Calculated properties

Task: estimate the PBE result for germanium dioxide (C2/c, No. 15).
Answer: unit cell volume (24 atoms) 398.7 Å³ and volume per atom 16.61 Å³

Q: What does r2SCAN give for SrAg4 (Fmmm, No. 69)?
A: The unit cell volume (Z = 4) is 465.5 Å³.

Task: estimate the PET-MAD-S 1.6 (machine-learned potential) result for Ac2YTl3Te6 (C2/m, No. 12).
Answer: unit cell volume 928.1 Å³, number of atoms in the cell 24 and volume per atom 38.67 Å³

Q: What does PBEsol give for RbKCd2As2 (P-3m1)?
A: The unit cell volume (6 atoms) is 182.4 Å³.

Q: What does PBE give for TaNbSe5 (Pmn21, No. 31)?
A: The unit cell volume is 518.8 Å³ and the number of formula units Z is 2.

Task: estimate the PBE+U result for Mg16Eu2Pt7 (Cmmm, No. 65).
Answer: unit cell volume (50 atoms) 1064 Å³ and volume per atom 21.29 Å³

Task: estimate the PBEsol+D3 result for Li2HgSiS3Se (Cm, No. 8).
Answer: unit cell volume (16 atoms) 326.9 Å³

Task: estimate the PBE result for In4BAlAs5P (Cm).
Answer: unit cell volume (Z = 2) 601.5 Å³